{"compound": "NbFeCoSi", "space_group": "F-43m, no. 216", "method": "PBEsol+SOC", "magnetic moment [μB/atom]": 0.49}
{"compound": "HfPd6Cu2", "space_group": "C2/m, no. 12", "method": "r2SCAN", "colour CIELAB (L*)": 82, "colour CIELAB (a*)": 1, "colour CIELAB (b*)": 5, "colour CIELAB (C*)": 5}
{"compound": "kappa-AlF3", "method": "r2SCAN", "electron Frohlich coupling": 3.22, "electron polaron binding [meV]": 268, "electron polaron mass [m_e]": 1.1, "mean longitudinal polar phonon [meV]": 79}
{"compound": "zinc-blende CdTe", "space_group": "F-43m", "system": "Cl on Te's site next to Cl on Te's site", "method": "HSE06", "net spin moment (charge +2) [μB]": 0}
{"compound": "Cu3HfTe4", "space_group": "P-43m, no. 215", "method": "r2SCAN+rVV10", "width of the hyperbolic range of photon energy [eV]": 0.00, "chroma C*": 12, "lightness L*": 60.6, "redness a*": -4, "yellowness b*": -12, "least plasma energy over polarisations [eV]": 2.55}
{"compound": "film of Cr on Cd2SeTe (001)", "method": "r2SCAN", "interface energy [J/m²]": 1.61}
{"compound": "Mg2ZnO3", "space_group": "P-3m1, no. 164", "method": "r2SCAN", "mean electronic relative permittivity": 3.456, "long-wavelength refractive index (mean over directions)": 1.859, "birefringence (extraordinary less ordinary index)": -0.018}
{"compound": "Ag2CuZnF6", "space_group": "P21/c", "method": "HSE06", "sizes of the largest moments within atomic spheres (Cu) [μB]": 0.83}
{"compound": "Mo2IrRh", "space_group": "P4/mmm", "system": "+0.8% biaxial strain in the (001) plane", "method": "PBEsol", "lowest optical phonon at the zone centre (negative if imaginary) [cm⁻¹]": 122.1}
{"compound": "(211)-oriented GdNi4P2 surface", "space_group": "P42/mnm, no. 136", "system": "terminated by Ni over NiP", "method": "r2SCAN", "work function [eV]": 4.06}
{"compound": "CaAgGe2", "space_group": "Pnma", "method": "r2SCAN", "formation energy [eV/atom]": -0.39}
{"compound": "Cs3Sc2NpSe6", "space_group": "C2/m", "method": "r2SCAN+rVV10", "field gradient Vzz (Sc) [×10²¹ V/m²]": 0.34, "field gradient's asymmetry (Sc)": 0.26, "quadrupole coupling size (Sc) [MHz]": 1.82, "highest NQR line (Sc) [MHz]": 0.387}
{"compound": "Ba2ZrS4", "space_group": "I4/mmm", "method": "r2SCAN+SOC", "remark": "The undoped crystal's own electrons and holes change the coefficient by 10 μV/K or more up to 10¹⁹ per cm³ at 900 K, and the second set's often at heavier doping and lower temperature too. Those values, of which some even have their sign reversed, hang on the gap, and on giving electrons and holes the same relaxation time. r2SCAN usually makes a gap too narrow. HSE06 gives these bands a gap of 1.35 eV", "undoped carriers of each sign (600 K) [per cm³]": 2.1e+16, "undoped carriers of each sign (900 K) [per cm³]": 7.5e+17}
{"compound": "AgCuF6", "space_group": "P312, no. 149", "system": "at 600 K", "method": "r2SCAN", "lattice thermal conductivity [W/(m K)]": 4.2, "isotopically pure lattice thermal conductivity [W/(m K)]": 4.2, "lattice thermal conductivity in 100 nm grains [W/(m K)]": 3.4, "lattice thermal diffusivity [mm²/s]": 1.3, "isochoric heat capacity [MJ/(m³ K)]": 3.34, "heat capacity weighted anharmonic linewidth percent of frequency": 3.8}
{"compound": "BaSrZnP2", "space_group": "Cmc21", "method": "PBE0", "lowest optical phonon at the zone centre (negative if imaginary) [cm⁻¹]": 64.52}
{"compound": "LaScP2O2N4", "space_group": "C2/c, no. 15", "system": "temperature: 300", "method": "Boltzmann equation in r2SCAN", "mean lattice thermal conductivity in r2SCAN at 300 K [W/(m K)]": 9.3, "lattice thermal conductivity in its worst direction at 300 K by the Boltzmann equation in r2SCAN [W/(m K)]": 5.85, "ratio of the best direction's lattice thermal conductivity to the worst's at 300 K by the Boltzmann equation in r2SCAN": 2.14, "mean width of the phonons, as a share of their frequency, at 300 K by the Boltzmann equation in r2SCAN [%]": 1.07, "share of the lattice thermal conductivity that is tunnelling between modes at 300 K by the Boltzmann equation in r2SCAN [%]": 3.92}